Calculated properties

Compound; Symmetry; System; Method; VBM depth below vacuum [eV]
(001)-oriented RuOF₂ surface; Immm; top layer F, then RuO, from the bulk band edges; r²SCAN+rVV10; 6.92
(001)-oriented RbLiBr₂ surface; P4/nmm; t_film = 9.6 Å; TASK; 6.13
sodium hexafluorotitanate (Na₂TiF₆); P321; (101̄0) surface, top layer F, then F, from the bulk band edges; r2SCAN; 9.91
(101)-oriented Pb₂SeTe surface; P4/nmm; t_film = 8.4 Å; r2SCAN; 4.54
(100)-oriented Yb(H₂PO₂)₃ surface; C2/m; top layer H, then 2 H, H and P, from the bulk band edges; r²SCAN+rVV10; 6.11
(0001)-oriented BSCl surface; P3̄m1; -; r²SCAN+D4; 6.01